DFT results

According to r2SCAN+rVV10, PuTe2Se (Cmcm, no. 63) has an energy above hull (E_hull) of 0.0 meV atom⁻¹, an E_coh of 4.00 eV atom⁻¹, a N(EF) of 0.28 per eV per atom, a Sommerfeld constant without mass enhancement of 2.64 mJ/(mol K²), a density ρ of 8.48 g/cm^3 and an E_form (SOC) of -1.115 eV atom⁻¹.
At the r2SCAN level, MgAuO2 (Cmmm) shows an energy above hull (E_hull) of 66 meV atom⁻¹, an E_coh of 4.20 eV atom⁻¹, a N(EF) of 0.11 per eV per atom, a Sommerfeld constant without mass enhancement of 1.08 mJ/(mol K²), a density ρ of 8.77 g/cm^3 and an E_form (SOC) of -1.513 eV atom⁻¹.
At the r2SCAN level, Ba5Ga2As (I4/mcm, no. 140) shows an energy above hull (E_hull) of 35 meV atom⁻¹, an E_coh of 2.98 eV atom⁻¹, a N(EF) of 0.45 per eV per atom, a Sommerfeld constant without mass enhancement of 8.48 mJ/(mol K²) and a density ρ of 4.88 g/cm^3.
At the r2SCAN+rVV10 level, CrTiSe4 (P2/m, no. 10) shows an energy above hull (E_hull) of 35 meV atom⁻¹, an E_coh of 4.21 eV atom⁻¹, a N(EF) of 0.36 per eV per atom, a Sommerfeld constant without mass enhancement of 5.10 mJ/(mol K²) and a density ρ of 5.29 g/cm^3.
At the r2SCAN level, Y2Rh3PtGe4 (P-4m2) shows an energy above hull (E_hull) of 51 meV atom⁻¹, an E_coh of 5.49 eV atom⁻¹, a N(EF) of 0.37 per eV per atom, a Sommerfeld constant without mass enhancement of 8.8 mJ/(mol K²), a density ρ of 9.14 g/cm^3 and an E_form (SOC) of -0.905 eV atom⁻¹.
At the r2SCAN level, TiTaW3 (Cm, no. 8) shows an energy above hull (E_hull) of 36 meV atom⁻¹, an E_coh of 7.37 eV atom⁻¹, a N(EF) of 0.76 per eV per atom, a Sommerfeld constant without mass enhancement of 8.95 mJ/(mol K²), a density ρ of 15.91 g/cm^3 and an E_form (SOC) of -0.049 eV atom⁻¹.
At the r2SCAN level, Ba4Au3Ga (Pmm2, no. 25) shows an energy above hull (E_hull) of 39 meV atom⁻¹, an E_coh of 3.33 eV atom⁻¹, a N(EF) of 0.60 per eV per atom, a Sommerfeld constant without mass enhancement of 11.44 mJ/(mol K²), a density ρ of 7.35 g/cm^3 and an E_form (SOC) of -0.674 eV atom⁻¹.
According to r2SCAN, YRuP (Pnma, no. 62) has an energy above hull (E_hull) of 119 meV atom⁻¹, an E_coh of 5.73 eV atom⁻¹, a N(EF) of 0.38 per eV per atom, a Sommerfeld constant without mass enhancement of 2.67 mJ/(mol K²) and a density ρ of 7.17 g/cm^3.
At the r2SCAN level, Sc2Rh3Sn (P-3m1) shows an energy above hull (E_hull) of 15 meV atom⁻¹, an E_coh of 5.58 eV atom⁻¹, a N(EF) of 0.72 per eV per atom, a Sommerfeld constant without mass enhancement of 10.14 mJ/(mol K²), a density ρ of 8.71 g/cm^3 and an E_form (SOC) of -0.967 eV atom⁻¹.
According to r2SCAN+rVV10, BaZnBi3 (Pmn21, no. 31) has an energy above hull (E_hull) of 105 meV atom⁻¹, an E_coh of 2.70 eV atom⁻¹, a N(EF) of 0.34 per eV per atom, a Sommerfeld constant without mass enhancement of 4.05 mJ/(mol K²), a density ρ of 8.56 g/cm^3 and an E_form (SOC) of -0.396 eV atom⁻¹.
According to r2SCAN, TiIr3B4 (P63/m, no. 176) has an energy above hull (E_hull) of 76 meV atom⁻¹, an E_coh of 6.85 eV atom⁻¹, a N(EF) of 0.41 per eV per atom, a Sommerfeld constant without mass enhancement of 7.76 mJ/(mol K²), a density ρ of 13.21 g/cm^3 and an E_form (SOC) of -0.487 eV atom⁻¹.
According to r2SCAN+rVV10, ordered AgBr1.5Cl0.5 (Pm, no. 6) has an energy above hull (E_hull) of 21 meV atom⁻¹, an E_coh of 2.38 eV atom⁻¹, a N(EF) of 0.47 per eV per atom, a Sommerfeld constant without mass enhancement of 3.36 mJ/(mol K²) and a density ρ of 5.15 g/cm^3.
At the r2SCAN level, Ti3Mo2Ga (P4/mmm) shows an energy above hull (E_hull) of 52 meV atom⁻¹, an E_coh of 4.96 eV atom⁻¹, a N(EF) of 0.91 per eV per atom, a Sommerfeld constant without mass enhancement of 12.90 mJ/(mol K²) and a density ρ of 7.10 g/cm^3.
At the r2SCAN level, Ag4Zn4Al (I4/mmm, no. 139) shows an energy above hull (E_hull) of 34 meV atom⁻¹, an E_coh of 2.35 eV atom⁻¹, a N(EF) of 0.20 per eV per atom, a Sommerfeld constant without mass enhancement of 4.32 mJ/(mol K²) and a density ρ of 8.56 g/cm^3.
At the r2SCAN level, Y3Rh4Sn (R-3m, no. 166) shows an energy above hull (E_hull) of 49 meV atom⁻¹, an E_coh of 5.49 eV atom⁻¹, a N(EF) of 0.72 per eV per atom, a Sommerfeld constant without mass enhancement of 13.60 mJ/(mol K²), a density ρ of 8.70 g/cm^3 and an E_form (SOC) of -0.813 eV atom⁻¹.
At the r2SCAN level, Ba3PtAu (C2/m, no. 12) shows an energy above hull (E_hull) of 44 meV atom⁻¹, an E_coh of 3.75 eV atom⁻¹, a N(EF) of 0.62 per eV per atom, a Sommerfeld constant without mass enhancement of 7.25 mJ/(mol K²), a density ρ of 7.50 g/cm^3 and an E_form (SOC) of -0.676 eV atom⁻¹.
At the r2SCAN level, ZrPt4 (Imma, no. 74) shows an energy above hull (E_hull) of 53 meV atom⁻¹, an E_coh of 6.54 eV atom⁻¹, a N(EF) of 0.57 per eV per atom, a Sommerfeld constant without mass enhancement of 6.70 mJ/(mol K²), a density ρ of 17.7 g/cm^3 and an E_form (SOC) of -0.831 eV atom⁻¹.
At the r2SCAN level, Rh3AuB (R-3m) shows an energy above hull (E_hull) of 71 meV atom⁻¹, an E_coh of 5.31 eV atom⁻¹, a N(EF) of 0.81 per eV per atom, a Sommerfeld constant without mass enhancement of 9.50 mJ/(mol K²), a density ρ of 12.7 g/cm^3 and an E_form (SOC) of -0.124 eV atom⁻¹.
At the r2SCAN level, YMg2In (F-43m, no. 216) shows an energy above hull (E_hull) of 114 meV atom⁻¹, an E_coh of 2.76 eV atom⁻¹, a N(EF) of 0.27 per eV per atom, a Sommerfeld constant without mass enhancement of 2.56 mJ/(mol K²) and a density ρ of 4.37 g/cm^3.
According to r2SCAN, Pd14PtIn (Amm2, no. 38) has an energy above hull (E_hull) of 26 meV atom⁻¹, an E_coh of 4.20 eV atom⁻¹, a N(EF) of 1.28 per eV per atom, a Sommerfeld constant without mass enhancement of 48.2 mJ/(mol K²), a density ρ of 12.26 g/cm^3 and an E_form (SOC) of -0.111 eV atom⁻¹.
According to r2SCAN, Ca5Rh (Pnma, no. 62) has an energy above hull (E_hull) of 0.0 meV atom⁻¹, an E_coh of 2.86 eV atom⁻¹, a N(EF) of 0.65 per eV per atom, a Sommerfeld constant without mass enhancement of 9.18 mJ/(mol K²) and a density ρ of 2.44 g/cm^3.
At the r2SCAN level, Y2MgS3 (I4/mmm, no. 139) shows an energy above hull (E_hull) of 53 meV atom⁻¹, an E_coh of 5.16 eV atom⁻¹, a N(EF) of 0.25 per eV per atom, a Sommerfeld constant without mass enhancement of 3.54 mJ/(mol K²) and a density ρ of 4.09 g/cm^3.
According to r2SCAN, Mg4In3 (Immm, no. 71) has an energy above hull (E_hull) of 9 meV atom⁻¹, an E_coh of 2.13 eV atom⁻¹, a N(EF) of 0.37 per eV per atom, a Sommerfeld constant without mass enhancement of 6.16 mJ/(mol K²) and a density ρ of 4.63 g/cm^3.
At the r2SCAN level, CuAu12Al6 (R-3) shows an energy above hull (E_hull) of 82 meV atom⁻¹, an E_coh of 3.73 eV atom⁻¹, a N(EF) of 0.36 per eV per atom, a Sommerfeld constant without mass enhancement of 16.0 mJ/(mol K²), a density ρ of 13.3 g/cm^3 and an E_form (SOC) of -0.243 eV atom⁻¹.
At the r2SCAN level, FeIrGa (P-62m, no. 189) shows an energy above hull (E_hull) of 83 meV atom⁻¹, an E_coh of 5.15 eV atom⁻¹, a N(EF) of 0.36 per eV per atom, a Sommerfeld constant without mass enhancement of 2.58 mJ/(mol K²), a density ρ of 12.56 g/cm^3 and an E_form (SOC) of -0.267 eV atom⁻¹.
According to r2SCAN, AuSb2As (R-3m, no. 166) has an energy above hull (E_hull) of 60 meV atom⁻¹, an E_coh of 2.83 eV atom⁻¹, a N(EF) of 0.43 per eV per atom, a Sommerfeld constant without mass enhancement of 4.00 mJ/(mol K²), a density ρ of 9.07 g/cm^3 and an E_form (SOC) of 0.014 eV atom⁻¹.
According to r2SCAN, Pd2Au3Sn8 (P2/m, no. 10) has an energy above hull (E_hull) of 31 meV atom⁻¹, an E_coh of 3.62 eV atom⁻¹, a N(EF) of 0.37 per eV per atom, a Sommerfeld constant without mass enhancement of 11.4 mJ/(mol K²), a density ρ of 9.44 g/cm^3 and an E_form (SOC) of -0.201 eV atom⁻¹.
At the r2SCAN level, Ti5Rh6In (P2/m, no. 10) shows an energy above hull (E_hull) of 14 meV atom⁻¹, an E_coh of 5.66 eV atom⁻¹, a N(EF) of 0.48 per eV per atom, a Sommerfeld constant without mass enhancement of 13.6 mJ/(mol K²) and a density ρ of 8.95 g/cm^3.
At the r2SCAN level, PaCr2B6 (Immm, no. 71) shows an energy above hull (E_hull) of 0.0 meV atom⁻¹, an E_coh of 6.22 eV atom⁻¹, a N(EF) of 0.44 per eV per atom, a Sommerfeld constant without mass enhancement of 9.27 mJ/(mol K²), a density ρ of 8.15 g/cm^3 and an E_form (SOC) of -0.608 eV atom⁻¹.
At the r2SCAN level, Y12Co6In (Im-3) shows an energy above hull (E_hull) of 15 meV atom⁻¹, an E_coh of 4.37 eV atom⁻¹, a N(EF) of 0.73 per eV per atom, a Sommerfeld constant without mass enhancement of 32.7 mJ/(mol K²) and a density ρ of 5.51 g/cm^3.
At the r2SCAN level, MgCu3Au4 (Pmma, no. 51) shows an energy above hull (E_hull) of 32 meV atom⁻¹, an E_coh of 3.58 eV atom⁻¹, a N(EF) of 0.29 per eV per atom, a Sommerfeld constant without mass enhancement of 5.52 mJ/(mol K²), a density ρ of 13.74 g/cm^3 and an E_form (SOC) of -0.203 eV atom⁻¹.
At the r2SCAN level, BaGaAl (Cm) shows an energy above hull (E_hull) of 29 meV atom⁻¹, an E_coh of 3.25 eV atom⁻¹, a N(EF) of 0.46 per eV per atom, a Sommerfeld constant without mass enhancement of 3.27 mJ/(mol K²) and a density ρ of 4.62 g/cm^3.